| formula | symmetry | theory | n(F 2p) per atom summed over filled states | F 2p-band center vs. VBM (occupied states) [eV] |
|---|---|---|---|---|
| BaBiF5 | C2/c, #15 | DFT (r2SCAN) | 5.7 | -2.65 |